Calculated properties

r²SCAN run on SrCa3Si4 [Pmm2] finished: zz component of the Sr electric-field-gradient tensor in its principal axis system = -1.32 ×10²¹ V/m², ηQ(Sr) = 0.47, magnitude of the Sr quadrupole coupling constant = 9.77 MHz, highest pure quadrupole resonance frequency of strontium = 1.60 MHz